Simulation summary

Calculations on glassy GeSe (atomic ratio Ge:Se = 9:91) with r²SCAN with HSE06's shift (remark: a learned potential made the glass) yield a refractive index at 1550 nm of 2.562.
Calculations on cubic LiO₄RbSe (space group F-43m, no. 216) with PBEsol yield a softest optical mode frequency at q = 0 (negative if unstable) of -110.4 1/cm, an average electronic part of the relative permittivity of 2.303, a zero-frequency electronic refractive index (directional average) of 1.518 and a birefringence Δn (ne − no) of 0.000.
With N12-SX, we obtain for a neutral C antisite on the Si site (4-fold site) in cubic C₇GeSi₈ (space group F-43m, no. 216) (64-atom host supercell) a calculated widest band gap in the vicinity of the Fermi level of 0.238 eV and a calculated gap between the highest occupied and lowest unoccupied levels of 0.238 eV.
With HSE06, we obtain for a monoclinic AuLaO₃(100) slab (space group P2₁/m, no. 11) (film 3.8 angstroms in thickness) a calculated E_gap of 3.3 eV.
Calculations on BaSc2(P2O7)2 (space group P-1) with r2SCAN yield a P–O nearest-neighbor distance of 1.50 angstrom, a Sc–O nearest-neighbor distance of 2.05 angstrom and a Ba–O nearest-neighbor distance of 2.82 angstrom.
Calculations on the (010) surface of Ca2Ru2O7 (space group Ima2) (ending in half a plane of O over half a plane of Ca2Ru2, half a plane of O and O) with r2SCAN yield a magnetization integrated within the sphere around each topmost Ru atom of 0.77 Bohr magnetons.
With HSE06, we obtain for the Au 4f7/2 photoelectron line of monoclinic AsAuO₄ (space group C2/c, no. 15) a core-level binding energy referenced to the VBM of 83.22 eV.
With r²SCAN + SOC, we obtain for rhombohedral BiSiTe₃ (space group R-3, no. 148) (remark: The undoped crystal's own electrons and holes change the coefficient by 10 μV/K or more up to 10¹⁹ per cm³ at 600 K and up to 10¹⁹ at 900 K, and the second set's often at heavier doping and lower temperature too. Those values, of which some even have their sign reversed, hang on the gap, and on giving electrons and holes the same relaxation time. r2SCAN usually makes a gap too narrow. HSE06 gives these bands a gap of 0.39 eV) an intrinsic thermopower at 300 K of -254 μV K⁻¹, an intrinsic thermopower at 600 K of -128 μV K⁻¹ and an intrinsic thermopower at 900 K of -59 μV K⁻¹.
Calculations on a native Zn interstitial in tetragonal Br₂Zn (space group I4₁/acd, no. 142) with HSE06 (remark: further charges may be stable) yield a (2+/+) charge transition level above the VBM of 2.50 eV, a (2+/+) charge transition level below the CBM of 2.01 eV, a (+/0) charge transition level above the VBM of 2.72 eV and a (+/0) charge transition level below the CBM of 1.79 eV.
With r2SCAN, we obtain for the Mössbauer signal from 155Gd nuclei in orthorhombic Gd₂GeO₅ (space group Pnma, no. 62) an average isomer shift relative to the SmPd₃ source of 0.53 mm/s.
With LAK, we obtain for tetragonal FeNiP (space group P4/nmm, no. 129) (remark: doubtful) a density of states within about 0.2 eV of the Fermi energy of 0.451 states/eV per atom, a spin polarisation near the Fermi level of 7.18 % and a highest spin moment of any atom of 2.112 Bohr magnetons.
Calculations on a pair made of Ga replacing Al and Ge replacing Al in alpha-Al₂O₃ with HSE06 (remark: some electrons of Ga_Al–Ge_Al(-3) may be the host's own) yield a net spin magnetic moment ms at defect charge -3 of 0 Bohr magnetons.
With r²SCAN+rVV10, we obtain for glassy GeAsSe (atomic ratio Ge:As:Se = 5:23:72) (remark: a learned potential made the glass; its conductivities tend to be high) a Cahill minimum lattice thermal conductivity at 300 K of 0.25 W/(m K), a Cahill minimum lattice thermal conductivity κ_min at high temperature of 0.25 W/(m K), a speed of sound (longitudinal) of 2.10 km/s and a transverse sound velocity of 1.14 km/s.
With LDA, we obtain for tetragonal H₄PdSr₂ (space group I4/mmm, no. 139) an E_f of -0.7 eV per atom.
With HSE06, we obtain for hexagonal Al₂Zr (space group P6₂22, no. 180) an E_f of -0.2 eV per atom. Experiment gives Al2Zr (P63/mmc) a formation enthalpy of -40.8 kcal/mol (298 K).
With PBEsol, we obtain for trigonal HfN₄Nb₂V (space group P3m1, no. 156) a density of states within about 0.4 eV of the Fermi energy of 0.322 states/eV per atom.